Computed values

Pm-3m KMgF3(110) on P-4m2 AlGaAs2(100) [zincblende (110)], fit 2; r²SCAN+rVV10; work of separation (WoS) 1.17 J/m²; closest atomic contact across the interface 1.84 Å; interface dipole Δ -1.98 eV
cubic lithium bromide (110)/indium monoselenide (0001) [P6_3/mmc]; r²SCAN+rVV10; work of separation (WoS) 0.166 J/m²; closest atomic contact across the interface 3.54 Å; interface dipole Δ 0.154 eV
cubic erbium arsenide (100)/cubic ZrMo2 (100); r²SCAN+rVV10; work of separation (WoS) 2.27 J/m²; closest atomic contact across the interface 2.49 Å; work function difference (ErAs minus ZrMo2) 0.260 eV
rhombohedral barium titanate (11-20)/tetragonal copper zinc germanium selenide (001); r²SCAN+rVV10; work of separation (WoS) 0.53 J/m²; closest atomic contact across the interface 1.93 Å; interface dipole Δ -0.75 eV
Fd-3m Bi2Sn2O7(110) on Fm-3m SnTe(110); r²SCAN+rVV10; work of separation (WoS) 0.45 J/m²; closest atomic contact across the interface 2.18 Å
tetragonal Cs2HgO2 (001)/cubic strontium titanate (100); r²SCAN+rVV10; work of separation (WoS) 0.318 J/m²; closest atomic contact across the interface 3.25 Å; interface dipole Δ -1.20 eV
tetragonal AlGaAs2 (112) [zincblende (110)]/tetragonal cobalt(II) fluoride (100); r²SCAN+rVV10; work of separation (WoS) 1.04 J/m²; closest atomic contact across the interface 1.77 Å; interface dipole Δ 0.315 eV
cubic aluminum antimonide (111)A/trigonal Mg4Nb2O9 (0001), fit 2; r²SCAN+rVV10; work of separation (WoS) 1.12 J/m²; closest atomic contact across the interface 1.89 Å; interface dipole Δ 2.02 eV